When Na2Si2O5 (Pccn, no. 56) is calculated with r2SCAN, the magnetic moment is 0.00 μB/formula unit.

When W2Si (tungsten silicide) (Fddd, no. 70) is calculated with r2SCAN, the magnetic moment is 0.00 μB/formula unit.

We ran r2SCAN on ZnBeS2 (zinc beryllium sulfide) (R3m, no. 160) and found that its magnetic moment is 0.00 μB/formula unit.

We ran HSE06+D3 on Cs12As4Se11 (P1, no. 1) and found that its magnetic moment is 0.00 μB/formula unit.

We ran r2SCAN on CuZnW2O8 (copper zinc tungsten oxide) (P1, no. 1) and found that its magnetic moment is 0.00 μB/formula unit.

When KGaH4 (Pnma) is calculated with r2SCAN, the magnetic moment is 0.00 μB/formula unit.

We ran r2SCAN on TcNiSi14N32 (P-1, no. 2) and found that its magnetic moment is 0.00 μB/formula unit.

We ran PBE on CsMnI3 (cesium manganese iodide) (P63/mmc, no. 194) and found that its magnetic moment is 0.00 μB/formula unit.

We ran r2SCAN on Pb26CrSe27 (lead chromium selenide) (I4/mmm, no. 139) (remark: the magnetic order is undecided) and found that its magnetic moment is 4.00 μB/formula unit.

When Bi4Al2S9 (bismuth aluminum sulfide) (P-3c1, no. 165) is calculated with HSE06+D3, the magnetic moment is 0.00 μB/formula unit.

When Li5PdCuSi2 (lithium palladium copper silicide) (P3m1, no. 156) is calculated with r2SCAN, the magnetic moment is 0.00 μB/formula unit.

When intermetallic Fe2PtPdNi4 (P4/mmm, no. 123) is calculated with HSE03 (remark: another spin order may be lower), the magnetic moment is 11.13 μB/formula unit.

When NaLaSb (sodium lanthanum antimonide) (P63/mmc, no. 194) is calculated with r2SCAN, the magnetic moment is 0.00 μB/formula unit.

When Cu3Sc2AlO6 (C2/m) is calculated with r2SCAN, the magnetic moment is 0.00 μB/formula unit.

When K2CoNiO4 (potassium cobalt nickel oxide) (P-3m1, no. 164) is calculated with PBE (remark: another spin order may be lower), the magnetic moment is 1.01 μB/formula unit.

When heazlewoodite (Ni3S2) is calculated with BEEF-vdW, the magnetic moment is 0.00 μB/formula unit.

We ran r2SCAN on MnTh2N3 (manganese thorium nitride) (Immm, no. 71) and found that its magnetic moment is 0.00 μB/formula unit.

When tetragonal Fe2As (P4/nmm) is calculated with PBEsol (remark: other calculations of this phase find no net moment), the magnetic moment is 3.29 μB/formula unit.

When V2S2SeTe (P3m1) is calculated with PBE+D3(BJ) (remark: another spin order may be lower), the magnetic moment is 1.40 μB/formula unit.

We ran PBEsol on LaCe3Co2Ni2N2 (Fmmm) (remark: another spin order may be lower) and found that its magnetic moment is 2.03 μB/formula unit.

We ran r2SCAN on BaAgP (P63/mmc) and found that its magnetic moment is 0.00 μB/formula unit.

When NbB3 (niobium boride) (P63/mmc, no. 194) is calculated with r2SCAN, the magnetic moment is 0.00 μB/formula unit.

We ran r2SCAN on Ni3BeB (nickel beryllium boride) (Im-3, no. 204) and found that its magnetic moment is 0.00 μB/formula unit.

We ran LDA on CrMnO4 (chromium manganese oxide) (Cmmm, no. 65) (remark: other calculations of this phase find no net moment) and found that its magnetic moment is 2.66 μB/formula unit.